Simulation summary

## Ca2P2Se6 in R-3, calculated at 300 K
r2SCAN+rVV10 results
lattice thermal conductivity κL in the a direction: 3.1 W m⁻¹ K⁻¹
κL along b: 3.1 W m⁻¹ K⁻¹
lattice thermal conductivity along [001]: 0.75 W m⁻¹ K⁻¹

## ordered Cd0.5Zn0.5Te0.5Se0.5(001) slab in Cc, terminated by Zn (out of CdZn), with TeSe beneath, from the bulk band edges
r2SCAN+rVV10 results
CBM depth below vacuum: 4.2 eV

## CdZn4Se5 in R3m
HSE06 results
unit-cell parameter a: 4.086 Å
c-axis lattice parameter: 50.35 Å
density ρ: 5.261 g/cm^3
average nearest-neighbor distance ⟨dNN⟩: 2.482 Å

## Zr0.95Ti0.05O2 in P21/c, random alloy
HSE06 results
computed Eg^SOC: 4.63 eV

## PtGaTaO6 in P42nm, at 300 K
r²SCAN results
κL ∥ a (within one 100 nm grain): 8.0 W m⁻¹ K⁻¹
lattice thermal conductivity along the b axis within a single 100 nm grain: 8.0 W m⁻¹ K⁻¹
c-axis lattice thermal conductivity of a single 100 nm grain: 7.0 W m⁻¹ K⁻¹

## ZrRh6In5 in Cmmm
r²SCAN results
unscreened Drude plasma energy: 3.70 eV
minimum principal-axis bare plasma energy ħω_p,min: 2.89 eV
lowest bulk plasmon energy: 12.26 eV
solar energy absorption of an opaque layer: 47 %
luminous transmittance of a 10 nm thick film: 23 %
width of the hyperbolic region: 0.00 eV

## SrCa3Rh in Pm-3m
PET-OMAD-S (machine-learned potential) results
remark: without LO-TO splitting
highest-frequency Γ mode without LO–TO splitting: 201 cm⁻¹

## SrNiSb in P6_3/mmc
r2SCAN+rVV10 results
unsigned on-site spin magnetic moment (Ni, w/ SOC): 0.31 Bohr magnetons
net spin moment with SOC: 0.42 μB per formula unit

## KAsHf2O6 in Amm2, under 3 GPa pressure
r²SCAN results
CBM effective mass: 1.22 mₑ

## CuCdCl4 in C2/c
r2SCAN+rVV10 results
formation energy: -1.1 eV atom⁻¹

## CoNi in Pmmn
r²SCAN results
unscreened Drude plasma energy: 6.86 eV
minimum principal-axis bare plasma energy ħω_p,min: 6.46 eV
LSPR quality factor −ε′/ε″ (λ = 633 nm): 0.42
solar energy absorption of an opaque layer: 29 %
luminous transmittance of a 10 nm thick film: 15 %
width of the hyperbolic region: 0.00 eV

## A15 V3Ga, at the lattice parameters of V3Al
GGA-PBEsol results
minimum optical phonon frequency ω_min at the Γ point (imaginary modes negative): 110.5 cm⁻¹

## Pu3Pd4 in R-3
r²SCAN results
number of 6d electrons per plutonium atom in filled states: 2.2
occupied Pu 6d band centre relative to EF: -2.64 eV
number of 5f electrons per plutonium atom in filled states: 5.3
occupied Pu 5f band centre relative to EF: -1.10 eV
number of 4d electrons per palladium atom in filled states: 9.2
occupied Pd 4d band centre relative to EF: -3.36 eV

## In8GaSn2 in Immm
r²SCAN results
Vzz at the Ga nucleus: -2.26 ×10²¹ V/m²
electric field gradient asymmetry η at the gallium nucleus: 0.15
absolute value of eQV_zz/h at the gallium nucleus: 9.33 MHz
maximum gallium nuclear quadrupole resonance (NQR) frequency: 4.68 MHz
Vzz at the Sn nucleus: 2.67 ×10²¹ V/m²
electric field gradient asymmetry η at the tin nucleus: 0.94

## Mn3B4 in Immm, Ga as a dilute alloying solute
r²SCAN results
remark: it replaces Mn
enthalpy of dissolution per solute atom at saturation: 1.90 eV
volume change ΔV: 2.2 Å³ per solute atom

## Tl4InBr5 in I4/m
GGA-PBEsol results
minimum optical phonon frequency ω_min at the Γ point (imaginary modes negative): 13.16 cm⁻¹

## RbAuF4 in I4/mcm
r2SCAN shifted to the HSE06 gap results
photon energy hν at the 1 per micron onset of direct absorption: 5.14 eV
computed energy difference ΔE (absorption onset minus band gap): 0.43 eV
photon energy hν at the 10 per micron onset of direct absorption: 6.76 eV
direct absorption coefficient at 589 nm: 0.00 per μm
maximum theoretical PV efficiency for a 0.5-micrometer-thick absorber (direct absorption only): 0.0 %

## Ca2UN3 in Immm
r²SCAN results
net magnetic moment μ: 0.0 μ_B/atom

## Zr2RuAl3 in R-3m
r²SCAN results
absolute value of eQV_zz/h at the ruthenium nucleus: 49.2 MHz
maximum ruthenium nuclear quadrupole resonance (NQR) frequency: 14.8 MHz
Vzz at the Al nucleus: -1.95 ×10²¹ V/m²
electric field gradient asymmetry η at the aluminum nucleus: 0.05
absolute value of eQV_zz/h at the aluminum nucleus: 6.92 MHz
maximum aluminum nuclear quadrupole resonance (NQR) frequency: 2.07 MHz

## ScSbTe3(010) slab in Pnma, thickness t = 8.4 Å
WC results
CBM depth below vacuum: 4.2 eV

## Fe13Co3 in P4/mmm
r²SCAN results
bulk modulus B0: 193 GPa

## Yb in Im-3m
r²SCAN results
mean atoms-in-molecules (AIM) basin volume for Yb: 33.7 Å³

## BiSc2IrO8 in Cmmm, (010) surface, ending in 2 O over BiSc2IrO4, from the bulk band edges
r²SCAN results
surface ionization energy: 6.8 eV

## ordered Hg0.5Zn0.5S in P-4m2, electron carriers
HSE06+SOC results
(PF/τ)_max (300 K): 1.5 ×10¹⁰ W/(m K² s)
(PF/τ)_max (600 K): 4.1 ×10¹⁰ W/(m K² s)
(PF/τ)_max (900 K): 7.4 ×10¹⁰ W/(m K² s)

## VRhZn in P4/nmm, -3% biaxial strain in the (001) plane
r2SCAN+D3(BJ)-ATM results
E(ε) − E(0): 20.79 meV per atom
mean biaxial stress (tension positive): -8.290 GPa

## La2NiPdN in P4/mmm
r²SCAN results
magnetic moment on the nickel atom: 0.31 Bohr magnetons
magnetic moment on the nitrogen atom: 0.10 Bohr magnetons

## non-crystalline Si15As5Te50S30
r2SCAN+rVV10 results
remark: a learned potential made the glass; the alloy has partly unmixed; its conductivities tend to be high
Cahill–Pohl κ_min at room temperature: 0.24 W m⁻¹ K⁻¹
Cahill-Pohl lower limit to the thermal conductivity at high T: 0.25 W m⁻¹ K⁻¹
longitudinal sound velocity vl: 2.18 km/s
transverse acoustic velocity: 1.18 km/s

## Cs2SnGe3O9 in P63/m
r²SCAN results
number of 5p electrons per cesium atom in filled states: 5.9
occupied Cs 5p band center relative to the valence band maximum: -5.89 eV
number of 5s electrons per tin atom in filled states: 0.6
occupied Sn 5s band center relative to the valence band maximum: -6.57 eV
number of 5p electrons per tin atom in filled states: 0.9
occupied Sn 5p band center relative to the valence band maximum: -3.89 eV

## ordered Ga0.25Al0.75P in P-43m, O atom occupying a P lattice site (O_P)
HSE06 results
ZPL position for hole capture by a center of charge 0: 1.69 eV
Franck–Condon relaxation energy on hole trapping by the 0 charge state: 0.55 eV
avg. phonon energy (h⁺ capture at q = 0): 33 meV
HR factor S, lower limit (h⁺ capture, charge state 0): 16.6
classical hole capture barrier (q = 0): 0.59 eV
emission peak energy for radiative hole capture in charge state 0: 1.14 eV

## Y5Ir4Ag in P4/mmm
r²SCAN results
real part of the dielectric function at 633 nm: -9.4
imaginary relative permittivity (2nk) at 633 nm: 9.0

## Au2Hg3 in P4_132
r²SCAN results
net magnetic moment μ: 0.0 μ_B/atom

## CsYFe2Cl8 in P-1
r2SCAN+U+rVV10 shifted to the HSE06 gap results
long-wavelength limit of the optical refractive index n∞: 1.76
high-frequency dielectric constant ε∞: 3.11
index of refraction at 589 nm: 1.80
double refraction at long wavelengths: 0.026
optical birefringence at 589 nm: 0.031
Abbe number (νd): 33